Calculated properties

## Ga2Te3 (space group Imm2)
PBEsol+D3 results
volume of the conventional unit cell (Z = 2): 296.1 Å³

## Rb3CuMn2Br9 (space group P-3m1)
r2SCAN+U+rVV10 results
volume of the conventional unit cell: 431.7 Å³
number of atoms in the cell: 15
volume per atom: 28.78 Å³

## KZn2(BO3)Br2 (space group R32)
r²SCAN results
volume of the conventional unit cell (hexagonal axes, 27 atoms): 606.1 Å³

## AlCu5 (space group P2/m)
GGA-PBEsol results
volume of the conventional unit cell: 70.95 Å³
number of formula units Z: 1
volume per atom: 11.82 Å³